Hf$_2$NbAl (No. 63)
functional: DFT (r2SCAN)
unit cell volume: 308.6 Å³
number of formula units Z: 4